Computed values

InSiSe3 (space group #162), P substituting for Se, defect formation energy minimized over growth conditions
functional: r2SCAN+rVV10 with HSE06 band edges
formation energy with Fermi level at valence band top (charge +1): 1.30 eV
formation energy with Fermi level at valence band top (charge 0): 1.43 eV
formation energy with Fermi level at valence band top (charge -1): 2.07 eV

Nb5Pd (space group #65), biaxial ε∥ = -1%, (010) plane
functional: PBEsol
lowest optical phonon at the zone centre (negative if imaginary): 116.4 cm⁻¹

Pb(111) on TaN-ended Ta2N(11−21) (ε-Fe2N structure)
functional: r2SCAN+rVV10
work of separation: 1.88 J/m²
work of adhesion (at most twice the metal's surface energy): 0.931 J/m²
contact angle: 0 degrees
spacing: 2.40 Å

Pb2Cd2S3Te (space group Pm)
functional: LDA
transverse speed of sound in a polycrystal: 1.320 km/s
elastic Debye temperature: 145.6 K

Zr2BAs (space group P63/mmc), (10-11) surface
functional: r2SCAN
surface energy: 1.86 J/m²

dicobalt silicide (001)/copper (100), fit 2
functional: r2SCAN+rVV10
work of separation: 3.28 J/m²
shortest distance across: 2.22 Å
contact potential: 0.133 eV

baddeleyite (zirconia), O vacancy paired with Ga substituting for Zr
functional: HSE06
binding energy (positive if they attract) (Fermi level at mid-gap): 1.20 eV
binding energy (positive if they attract) (Fermi level at the conduction band's bottom): 1.37 eV
binding energy (positive if they attract) (between neutral defects): 3.87 eV

La2N2Se (space group C2/c)
functional: r2SCAN
highest phonon frequency: 1047 cm-1
mean phonon frequency: 260 cm-1
Debye temperature of the mean phonon frequency: 498 K
widest phonon gap: 513 cm-1
zero point energy: 48.3 meV/atom
isochoric specific heat at 298 K: 0.277 J/(g K)

Sc2Pt3Cu2 (space group #12)
functional: r2SCAN
plasma frequency: 4.79 eV
rms Fermi velocity: 5.75 ×10⁵ m/s
resistivity times mean free path: 13.0 ×10⁻¹⁶ Ω m²
lowest plasma frequency: 4.03 eV
highest plasma frequency: 5.59 eV
resistivity times mean free path along best axis: 9.76 ×10⁻¹⁶ Ω m²

Ga2AlB2N5 (space group #44), [010], [001] shear strain component = +3.6%
functional: HSE06
onset of strong absorption (10 per μm): 5.536 eV
reflectance at 589 nm: 13.87 %
refractive index at 589 nm: 2.187
extinction coefficient at 589 nm: 0.000
refractive index at 193 nm: 2.688
extinction coefficient at 193 nm: 0.364

Mg3CuAu4 (space group #123)
functional: r2SCAN
interband ε2 (0.5 eV): 96
interband ε2 (0.75 eV): 34
interband ε2 (1 eV): 29
interband ε2 (1.25 eV): 27
interband ε2 (1.5 eV): 20
interband ε2 (2 eV): 10

RuSbO4 (space group #109), T/K = 600
functional: r2SCAN
lattice thermal conductivity (a): 16 W/(m K)
lattice thermal conductivity (b): 16 W/(m K)
lattice thermal conductivity (c): 23 W/(m K)

Cs4Ge(P2Se6)2 (space group Pca21), on the r2SCAN+rVV10 structure
functional: r2SCAN0
theoretical least direct gap: 2.98 eV

CdI2-type magnesium iodide
functional: r2SCAN+rVV10 shifted to the HSE06 gap
refractive index at long wavelengths: 2.07
electronic permittivity: 4.27
refractive index at 589 nm: 2.13
birefringence at long wavelengths: 0.034
birefringence at 589 nm: 0.040
Abbe number: 23

CaCu4Sb2 (space group #166)
functional: r2SCAN
field gradient Vzz (Ca): -0.37 ×10²¹ V/m²
field gradient's asymmetry (Ca): 0.00
quadrupole coupling size (Ca): 0.361 MHz
highest NQR line (Ca): 0.077 MHz
field gradient Vzz (Sb): 1.82 ×10²¹ V/m²
field gradient's asymmetry (Sb): 0.00

NiHf (space group #166)
functional: PBEsol
density of states within about 0.2 eV of the Fermi level: 0.670 states/eV per atom
mean Fermi velocity: 4.554 10⁵ m/s
energy relative to the P31m structure: 276.6 meV/atom

Na3MnIn3Br8 (space group #166)
functional: r2SCAN+U+rVV10 shifted to the HSE06 gap
refractive index at 589 nm (across c): 2.05
refractive index at 589 nm (along c): 2.15

CrNi14Ir (space group #38)
functional: r2SCAN
resistivity times mean free path along worst axis: 11.8 ×10⁻¹⁶ Ω m²
spin polarisation of current: 36 %

NbRhPdCu (space group #119)
functional: r2SCAN
bulk modulus: 222 GPa

LaIrGaN (space group P4/nmm)
functional: r2SCAN
electrons per atom (filled shells, La 5d): 1.5
band centre from the Fermi level (filled shells, La 5d): -3.21 eV
electrons per atom (filled shells, La 4f): 0.2
band centre from the Fermi level (filled shells, La 4f): -2.50 eV
electrons per atom (filled shells, Ir 5d): 8.0
band centre from the Fermi level (filled shells, Ir 5d): -2.64 eV

MgSb4O9 (space group #13)
functional: r2SCAN, Reuss's bound at 300 K
Reuss bulk modulus at 300 K by r2SCAN: 89.3 GPa

Li5CuSe3 (space group C2/c)
functional: r2SCAN
nearest neighbours (Cu–Se): 2.50 Å
nearest neighbours (Li–Se): 2.53 Å

TaRhFe (space group #194)
functional: r2SCAN
formation energy: -0.10 eV per atom

CoAt2 (space group I-42d)
functional: r2SCAN+rVV10 shifted to the HSE06 gap
refractive index at long wavelengths: 2.29
electronic permittivity: 5.25
refractive index at 589 nm: 2.48
birefringence at long wavelengths: 0.020
birefringence at 589 nm: 0.041
Abbe number: 6.8